Calculated properties

Sr2GaTiS5 (Cmc21) was studied in r²SCAN, where its a-axis hole effective mass equals 4.7 m0.
Within r2SCAN+rVV10, Fr(NH3)2NH2 (C2221) is found to have a hole effective mass along the b axis of 4.2 m0, a hole effective mass along c of 10 m0 and an a-axis hole effective mass of 14 m0.
Fe2GaO4 (C2/c) was studied in r2SCAN+U, where its hole effective mass along the b axis equals 4.9 m0 and its out-of-plane hole effective mass (⊥ ab) equals 5.6 m0.
Within r²SCAN, BaAl2Si3O4N4 (Cmc21) is found to have an a-axis hole effective mass of 1.2 m0 and a hole effective mass along c of 6.0 m0.
Within r²SCAN, KCuTiSe3 (P21/m) is found to have a hole effective mass along the b axis of 0.35 m0, a hole effective mass along [101] of 1.3 m0 and a hole effective mass mh* at 6° to the [10−1] axis of 49 m0.
caesium dihydrogen phosphate (CsH2PO4) (P21/c) was studied in r²SCAN, where its hole effective mass along the b axis equals 3.5 m0 and its a-axis hole effective mass equals 15 m0.
Within r2SCAN+rVV10, SnTeS4 (P2/m) is found to have a hole effective mass at 12 degrees from the crystallographic a direction of 0.45 m0, a hole effective mass along the b axis of 0.61 m0 and a mh at 12° to the (001) plane normal of 2.0 m0.
Within r²SCAN, TaVO5 (P21/c) is found to have a hole effective mass along the b axis of 1.4 m0, a m* of holes at 3° from the c-axis of 5.1 m0 and a hole effective mass mh* at 3° from the (100) normal of 19 m0.
BaAu2F12 (P-4m2) was studied in r2SCAN+rVV10, where its hole eff. mass (ab plane) equals 3.4 m0 and its hole effective mass along c equals 5.3 m0.
Within r²SCAN, Ac2MnNpO8 (P-1) is found to have a hole effective mass mh* at 3° to the [1−10] axis of 3.9 m0 and a m* of holes at 2° from the c-axis of 10 m0.
Within r2SCAN+rVV10, C14H17NO (P-1) is found to have a hole effective mass at 5° from the b axis of 4.3 m0, a hole effective mass at 15 degrees from the crystallographic a direction of 11 m0 and a mh at 10° to the (001) plane normal of 18 m0.
Within r2SCAN+rVV10, Rb6OSe2 (P-3m1) is found to have a hole eff. mass (ab plane) of 25 m0 and a hole effective mass along c of 22 m0.
Within r2SCAN+rVV10, BaSnTe2 (P4/mmm) is found to have a hole eff. mass (ab plane) of 0.12 m0 and a hole effective mass along c of 0.25 m0.
Within r²SCAN, KLiCd3O4 (Cm) is found to have a hole effective mass along the b axis of 2.3 m0, a hole effective mass along c of 3.4 m0 and an effective mass of holes normal to the (100) plane of 4.7 m0.
Within r2SCAN+rVV10, C10H8CuN10 (P21/c) is found to have a hole effective mass mh* at 15° to the [10−1] axis of 3.4 m0, a hole effective mass mh* at 7° to the [101] axis of 8.1 m0 and a hole effective mass along the b axis of 33 m0.
Within r2SCAN+rVV10, Ba3GaAs3 (Cmce) is found to have a hole effective mass along c of 0.74 m0, a hole effective mass along the b axis of 0.80 m0 and an a-axis hole effective mass of 2.7 m0.
Within r²SCAN, Tl2CuCdF6 (I4/mmm) is found to have a hole eff. mass (ab plane) of 6.9 m0 and a hole effective mass along c of 1.7 m0.
Within r²SCAN, SrCdP4O12 (P21/c) is found to have a hole effective mass along the b axis of 28 m0 and a mh at 8° to the (001) plane normal of 47 m0.
NbVMoO6 (C2/c) was studied in r2SCAN+U, where its hole effective mass mh* at 5° to the [10−1] axis equals 2.1 m0, its hole effective mass mh* at 25° from the (100) normal equals 3.2 m0 and its hole effective mass along the b axis equals 4.4 m0.
Within r2SCAN+rVV10, BiGaTe (Pm) is found to have a hole effective mass mh* at 10° to the [10−1] axis of 0.35 m0, a hole effective mass along the b axis of 0.79 m0 and a hole effective mass mh* at 16° to the [101] axis of 1.7 m0.
CoMoPoO6 (P21212) was studied in r2SCAN+U+rVV10, where its hole effective mass along the b axis equals 2.8 m0, its a-axis hole effective mass equals 3.2 m0 and its hole effective mass along c equals 17 m0.
stillwellite-type strontium borophosphate was studied in r²SCAN, where its hole eff. mass (ab plane) equals 8.5 m0 and its hole effective mass along c equals 0.62 m0.
Hg3SnTe2Cl6 (C2/m) was studied in r2SCAN+rVV10, where its a-axis hole effective mass equals 1.2 m0, its hole effective mass along the b axis equals 2.1 m0 and its out-of-plane hole effective mass (⊥ ab) equals 13 m0.
C13H15N3O8 (P-1) was studied in r2SCAN+rVV10, where its hole effective mass at 6 degrees from the crystallographic a direction equals 4.6 m0, its mh* (16° from b*) equals 7.9 m0 and its mh at 16° to the (001) plane normal equals 38 m0.